Calculated properties

[r²SCAN+rVV10] a-Si0.21Sb0.15Te0.64 (remark: a learned potential made the glass): harmonic heat capacity at 500 K = 0.231 J/(g K), harmonic heat capacity at 600 K = 0.232 J/(g K)
[r²SCAN+rVV10] a-As0.21Sb0.32Te0.47 (remark: a learned potential made the glass): harmonic heat capacity at 100 K = 0.177 J/(g K), harmonic heat capacity at 150 K = 0.197 J/(g K), harmonic heat capacity at 200 K = 0.205 J/(g K), harmonic heat capacity at 250 K = 0.209 J/(g K), harmonic heat capacity at 300 K = 0.212 J/(g K), harmonic heat capacity at 400 K = 0.214 J/(g K)
[r²SCAN+rVV10] a-SiO2–CaO–MgO–Na2O–Li2O (57.5 mol% SiO2, 18.3 mol% CaO, 9.9 mol% MgO, 11 mol% Na2O, 3.3 mol% Li2O) (remark: a learned potential made the glass): harmonic heat capacity at 500 K = 0.995 J/(g K), harmonic heat capacity at 600 K = 1.05 J/(g K)
[r²SCAN+rVV10] a-Sb–Se–S (50 at.% Sb, 25 at.% Se and 25 at.% S) (remark: a learned potential made the glass): harmonic heat capacity at 100 K = 0.203 J/(g K), harmonic heat capacity at 150 K = 0.237 J/(g K), harmonic heat capacity at 200 K = 0.254 J/(g K), harmonic heat capacity at 250 K = 0.263 J/(g K), harmonic heat capacity at 300 K = 0.268 J/(g K), harmonic heat capacity at 400 K = 0.274 J/(g K)
[r²SCAN+rVV10] amorphous Hf48Y20Al17La15 oxide (remark: a learned potential made the glass): harmonic heat capacity at 100 K = 0.141 J/(g K), harmonic heat capacity at 150 K = 0.210 J/(g K), harmonic heat capacity at 200 K = 0.263 J/(g K), harmonic heat capacity at 250 K = 0.303 J/(g K), harmonic heat capacity at 300 K = 0.332 J/(g K), harmonic heat capacity at 400 K = 0.370 J/(g K)
[r²SCAN+rVV10] a-Ta0.61Ti0.28Hf0.11O2.305 (remark: a learned potential made the glass): harmonic heat capacity at 500 K = 0.402 J/(g K), harmonic heat capacity at 600 K = 0.417 J/(g K)
[r²SCAN+rVV10] amorphous Sb15Te85 (remark: a learned potential made the glass): harmonic heat capacity at 500 K = 0.195 J/(g K), harmonic heat capacity at 600 K = 0.196 J/(g K)
[r2SCAN] amorphous Co54B26Fe20 (remark: a learned potential made the glass): harmonic heat capacity at 100 K = 0.220 J/(g K), harmonic heat capacity at 150 K = 0.322 J/(g K), harmonic heat capacity at 200 K = 0.386 J/(g K), harmonic heat capacity at 250 K = 0.428 J/(g K), harmonic heat capacity at 300 K = 0.456 J/(g K), harmonic heat capacity at 400 K = 0.490 J/(g K)
[r²SCAN+rVV10] a-C-H-B (26 at.% H and 10 at.% B, balance C, ρ = 2.076 g/cm³) (remark: a learned potential made the glass): harmonic heat capacity at 500 K = 1.53 J/(g K), harmonic heat capacity at 600 K = 1.75 J/(g K)
[r2SCAN] amorphous Fe76B16Y8 (remark: a learned potential made the glass): harmonic heat capacity at 100 K = 0.236 J/(g K), harmonic heat capacity at 150 K = 0.325 J/(g K), harmonic heat capacity at 200 K = 0.376 J/(g K), harmonic heat capacity at 250 K = 0.407 J/(g K), harmonic heat capacity at 300 K = 0.427 J/(g K), harmonic heat capacity at 400 K = 0.450 J/(g K)
[r²SCAN+rVV10] a-Si–C (15 at.% Si and 85 at.% C, ρ = 2.106 g/cm³) (remark: a learned potential made the glass): harmonic heat capacity at 100 K = 0.181 J/(g K), harmonic heat capacity at 150 K = 0.342 J/(g K), harmonic heat capacity at 200 K = 0.503 J/(g K), harmonic heat capacity at 250 K = 0.652 J/(g K), harmonic heat capacity at 300 K = 0.785 J/(g K), harmonic heat capacity at 400 K = 1.01 J/(g K)
[r²SCAN+rVV10] a-Si0.61Ba0.39O1.61 (remark: a learned potential made the glass): harmonic heat capacity at 500 K = 0.563 J/(g K), harmonic heat capacity at 600 K = 0.591 J/(g K)
[r²SCAN+rVV10] amorphous Ge35Sb25S40 (remark: a learned potential made the glass): harmonic heat capacity at 100 K = 0.224 J/(g K), harmonic heat capacity at 150 K = 0.279 J/(g K), harmonic heat capacity at 200 K = 0.309 J/(g K), harmonic heat capacity at 250 K = 0.326 J/(g K), harmonic heat capacity at 300 K = 0.336 J/(g K), harmonic heat capacity at 400 K = 0.347 J/(g K)
[r²SCAN+rVV10] amorphous Hf40Si34Al26 oxide (remark: a learned potential made the glass): harmonic heat capacity at 500 K = 0.509 J/(g K), harmonic heat capacity at 600 K = 0.534 J/(g K)
[r²SCAN+rVV10] amorphous aluminum hafnium oxynitride (Hf/(Al+Hf) = 0.44, N/(N+O) = 0.05) (remark: a learned potential made the glass): harmonic heat capacity at 100 K = 0.136 J/(g K), harmonic heat capacity at 150 K = 0.218 J/(g K), harmonic heat capacity at 200 K = 0.287 J/(g K), harmonic heat capacity at 250 K = 0.343 J/(g K), harmonic heat capacity at 300 K = 0.386 J/(g K), harmonic heat capacity at 400 K = 0.443 J/(g K)
[r²SCAN+rVV10] a-Ge0.27As0.38Se0.35 (remark: a learned potential made the glass): harmonic heat capacity at 100 K = 0.220 J/(g K), harmonic heat capacity at 150 K = 0.268 J/(g K), harmonic heat capacity at 200 K = 0.291 J/(g K), harmonic heat capacity at 250 K = 0.304 J/(g K), harmonic heat capacity at 300 K = 0.311 J/(g K), harmonic heat capacity at 400 K = 0.319 J/(g K)
[r²SCAN+rVV10] amorphous Zn74Si14In12 oxide (remark: a learned potential made the glass): harmonic heat capacity at 500 K = 0.575 J/(g K), harmonic heat capacity at 600 K = 0.594 J/(g K)
[r2SCAN] Co0.57Ta0.18P0.25 metallic glass (remark: a learned potential made the glass): harmonic heat capacity at 100 K = 0.171 J/(g K), harmonic heat capacity at 150 K = 0.233 J/(g K), harmonic heat capacity at 200 K = 0.269 J/(g K), harmonic heat capacity at 250 K = 0.290 J/(g K), harmonic heat capacity at 300 K = 0.302 J/(g K), harmonic heat capacity at 400 K = 0.317 J/(g K)
[r²SCAN+rVV10] amorphous Ge44As8Se24Te24 (remark: a learned potential made the glass): harmonic heat capacity at 100 K = 0.208 J/(g K), harmonic heat capacity at 150 K = 0.243 J/(g K), harmonic heat capacity at 200 K = 0.259 J/(g K), harmonic heat capacity at 250 K = 0.268 J/(g K), harmonic heat capacity at 300 K = 0.273 J/(g K), harmonic heat capacity at 400 K = 0.278 J/(g K)
[r²SCAN+rVV10] a-Si0.75K0.25O1.625 (remark: a learned potential made the glass; the cells have voids): harmonic heat capacity at 500 K = 0.928 J/(g K), harmonic heat capacity at 600 K = 0.983 J/(g K)
[r²SCAN+rVV10] a-Ge0.33Se0.67 (remark: a learned potential made the glass): harmonic heat capacity at 100 K = 0.216 J/(g K), harmonic heat capacity at 150 K = 0.262 J/(g K), harmonic heat capacity at 200 K = 0.285 J/(g K), harmonic heat capacity at 250 K = 0.298 J/(g K), harmonic heat capacity at 300 K = 0.305 J/(g K), harmonic heat capacity at 400 K = 0.313 J/(g K)
[r²SCAN+rVV10] amorphous Al50Si50 oxynitride with 50% N (remark: a learned potential made the glass): harmonic heat capacity at 500 K = 0.984 J/(g K), harmonic heat capacity at 600 K = 1.05 J/(g K)
[r2SCAN] Fe0.58Co0.16Zr0.05B0.21 metallic glass (remark: a learned potential made the glass): harmonic heat capacity at 500 K = 0.480 J/(g K), harmonic heat capacity at 600 K = 0.489 J/(g K)
[r²SCAN+rVV10] a-Al0.68La0.32O1.5 (remark: a learned potential made the glass): harmonic heat capacity at 500 K = 0.620 J/(g K), harmonic heat capacity at 600 K = 0.646 J/(g K)
[r²SCAN+rVV10] a-Zr0.56Hf0.23La0.13Si0.08O1.935 (remark: a learned potential made the glass): harmonic heat capacity at 100 K = 0.158 J/(g K), harmonic heat capacity at 150 K = 0.241 J/(g K), harmonic heat capacity at 200 K = 0.304 J/(g K), harmonic heat capacity at 250 K = 0.351 J/(g K), harmonic heat capacity at 300 K = 0.386 J/(g K), harmonic heat capacity at 400 K = 0.430 J/(g K)
[r²SCAN+rVV10] a-Ti0.8Bi0.2O1.9 (remark: a learned potential made the glass): harmonic heat capacity at 100 K = 0.193 J/(g K), harmonic heat capacity at 150 K = 0.299 J/(g K), harmonic heat capacity at 200 K = 0.382 J/(g K), harmonic heat capacity at 250 K = 0.444 J/(g K), harmonic heat capacity at 300 K = 0.489 J/(g K), harmonic heat capacity at 400 K = 0.547 J/(g K)
[r²SCAN+rVV10] a-Ge0.19Te0.81 (remark: a learned potential made the glass): harmonic heat capacity at 500 K = 0.211 J/(g K), harmonic heat capacity at 600 K = 0.211 J/(g K)
[r²SCAN+rVV10] a-Ti0.65Al0.35O1.825 (remark: a learned potential made the glass): harmonic heat capacity at 500 K = 0.870 J/(g K), harmonic heat capacity at 600 K = 0.908 J/(g K)
[r²SCAN+rVV10] a-Hf0.32Te0.68O2 (remark: a learned potential made the glass): harmonic heat capacity at 100 K = 0.157 J/(g K), harmonic heat capacity at 150 K = 0.221 J/(g K), harmonic heat capacity at 200 K = 0.268 J/(g K), harmonic heat capacity at 250 K = 0.303 J/(g K), harmonic heat capacity at 300 K = 0.329 J/(g K), harmonic heat capacity at 400 K = 0.363 J/(g K)
[r²SCAN+rVV10] a-In0.52Zn0.36Sn0.12O1.38 (remark: a learned potential made the glass): harmonic heat capacity at 100 K = 0.182 J/(g K), harmonic heat capacity at 150 K = 0.262 J/(g K), harmonic heat capacity at 200 K = 0.322 J/(g K), harmonic heat capacity at 250 K = 0.365 J/(g K), harmonic heat capacity at 300 K = 0.396 J/(g K), harmonic heat capacity at 400 K = 0.433 J/(g K)
[r²SCAN+rVV10] amorphous Si90B10 oxynitride with 5% N (remark: a learned potential made the glass): harmonic heat capacity at 500 K = 0.986 J/(g K), harmonic heat capacity at 600 K = 1.06 J/(g K)
[r²SCAN+rVV10] amorphous Hf55Nb45 oxide (remark: a learned potential made the glass): harmonic heat capacity at 100 K = 0.142 J/(g K), harmonic heat capacity at 150 K = 0.214 J/(g K), harmonic heat capacity at 200 K = 0.270 J/(g K), harmonic heat capacity at 250 K = 0.311 J/(g K), harmonic heat capacity at 300 K = 0.343 J/(g K), harmonic heat capacity at 400 K = 0.383 J/(g K)